Calculated properties

With DFT-r2SCAN, we obtain for HfU3Rb2O12 [No. 166] an energy above the convex hull of 40 meV/atom, an E_coh of 6.43 eV per atom, a D_calc of 6.26 g/cm^3 and a formation energy per atom including spin-orbit coupling of -3.230 eV per atom.
Calculations on AlGaCoS4 [No. 91] with DFT-r2SCAN yield an energy above the convex hull of 45 meV/atom, an E_coh of 4.13 eV per atom and a D_calc of 3.77 g/cm^3.
With r2SCAN+U, we obtain for lead manganese tungstate [No. 225] an energy above the convex hull of 44 meV/atom and a D_calc of 9.36 g/cm^3.
Calculations on RbNiAsBr6 [P312] with r2SCAN+U+rVV10 yield an energy above the convex hull of 72 meV/atom and a D_calc of 3.91 g/cm^3.
Calculations on OsRbF6 [No. 166] with DFT-r2SCAN yield an energy above the convex hull of 0.0 meV/atom, an E_coh of 4.18 eV per atom, a D_calc of 4.92 g/cm^3 and a formation energy per atom including spin-orbit coupling of -2.415 eV per atom.
With r2SCAN+U, we obtain for Pu2CrBa3O9 [No. 156] an energy above the convex hull of 25 meV/atom and a D_calc of 7.99 g/cm^3.
With r2SCAN+U, we obtain for VAg2F6 [No. 14] an energy above the convex hull of 7 meV/atom and a D_calc of 5.16 g/cm^3.
Calculations on C30H22N6 [No. 2] with r2SCAN+rVV10 yield an energy above the convex hull of 263 meV/atom, an E_coh of 5.28 eV per atom and a D_calc of 1.34 g/cm^3.
Calculations on TcK5O4Cl2 [No. 38] with DFT-r2SCAN yield an energy above the convex hull of 35 meV/atom, an E_coh of 3.90 eV per atom and a D_calc of 2.60 g/cm^3.
With r2SCAN+U, we obtain for CuMgFeF6 [P42nm] an energy above the convex hull of 32 meV/atom and a D_calc of 4.17 g/cm^3.
Calculations on barium holmium niobate [No. 225] with DFT-r2SCAN (remark: 4f levels left out) yield an energy above the convex hull of 0.0 meV/atom and a D_calc of 6.95 g/cm^3.
Calculations on YCl3O12 [No. 176] with DFT-r2SCAN yield an energy above the convex hull of 104 meV/atom, an E_coh of 3.21 eV per atom and a D_calc of 2.97 g/cm^3.
With r2SCAN+U, we obtain for PuCs2O2Br4 [No. 14] an energy above the convex hull of 91 meV/atom and a D_calc of 4.62 g/cm^3.
With r2SCAN+rVV10, we obtain for C17H16Br2N2 [No. 2] an energy above the convex hull of 248 meV/atom, an E_coh of 4.91 eV per atom and a D_calc of 1.85 g/cm^3.
With r2SCAN+rVV10, we obtain for CsLaZn2Cl8 [R-3] an energy above the convex hull of 56 meV/atom, an E_coh of 3.61 eV per atom and a D_calc of 3.38 g/cm^3.
Calculations on ErCsP4O12 [No. 14] with DFT-r2SCAN (remark: 4f levels left out) yield an energy above the convex hull of 0.0 meV/atom and a D_calc of 4.24 g/cm^3.
Calculations on Mg2ZnSe2S [Cmc21] with DFT-r2SCAN yield an energy above the convex hull of 30 meV/atom, an E_coh of 3.45 eV per atom and a D_calc of 3.53 g/cm^3.
With DFT-r2SCAN, we obtain for KTcS2O8 [No. 148] an energy above the convex hull of 26 meV/atom, an E_coh of 4.55 eV per atom and a D_calc of 3.42 g/cm^3.
Calculations on PdFr2H6 [No. 225] with DFT-r2SCAN yield an energy above the convex hull of 0.0 meV/atom, a D_calc of 4.80 g/cm^3 and a formation energy per atom including spin-orbit coupling of -0.254 eV per atom.
Calculations on C16H12MnN2O4 [No. 2] with r2SCAN+rVV10 yield an energy above the convex hull of 219 meV/atom, an E_coh of 5.28 eV per atom and a D_calc of 1.78 g/cm^3.
With r2SCAN+rVV10, we obtain for MgSmRbS3 [No. 11] (remark: 4f levels left out) an energy above the convex hull of 87 meV/atom and a D_calc of 3.44 g/cm^3.
Calculations on tavorite lithium iron hydroxyphosphate with r2SCAN+U yield an energy above the convex hull of 0.0 meV/atom and a D_calc of 3.31 g/cm^3. In experiments on it, the density is 3.33 g/cm³ (tavorite, calculated from X-ray cell).
Calculations on C10H8N2Se [No. 2] with r2SCAN+rVV10 yield an energy above the convex hull of 255 meV/atom, an E_coh of 5.07 eV per atom and a D_calc of 1.81 g/cm^3.
With DFT-r2SCAN, we obtain for FeGa3 [P42/mnm] an energy above the convex hull of 0.0 meV/atom, an E_coh of 3.40 eV per atom and a D_calc of 7.08 g/cm^3.